When Ca6EuO17P4 (space group #166) is calculated with r²SCAN, the E_f is -3.1 eV per atom.

We ran GGA-PBEsol on BaY3Pd (space group Pm-3m) and found that its E_f is -0.2 eV per atom.

When Zn2In3 (space group P4/mbm) is calculated with vdW-DF3-opt2 (remark: doubtful: it includes the strain energy of another functional's geometry), the E_f is 0.1 eV per atom.

When Rh2ZnSi (space group P4/mmm) is calculated with GGA-PBEsol, the E_f is -0.7 eV per atom.

When TeZn (space group #216) is calculated with r²SCAN+rVV10, the E_f is -0.5 eV per atom. Experiment gives it a formation enthalpy of -28.1 kcal/mol (298 K).

We ran r²SCAN on Tl2Al2O(PO4)2 (space group P-1) and found that its E_f is -2.5 eV per atom.

We ran PET-OMat-S (machine-learned potential) on Mn4Pt5 (space group #139) (remark: not the ground state) and found that its E_f is -0.3 eV per atom.

We ran r²SCAN on Ca3MgTa2N6 (space group C2/m) and found that its E_f is -1.4 eV per atom.

We ran r²SCAN on ZrSeS (space group Imma) and found that its E_f is -1.7 eV per atom.

We ran r²SCAN+rVV10 on C19H16N2O2 (space group #2) and found that its E_f is -0.1 eV per atom.

We ran HSE on CaGeLi2O4 (space group #121) and found that its E_f is -2.3 eV per atom.

When Na2O4S-V is calculated with r²SCAN+D4, the E_f is -2.0 eV per atom. When Na2O4S (Fddd) is measured, the formation enthalpy is -1387.8 kJ/mol (thenardite, 298 K).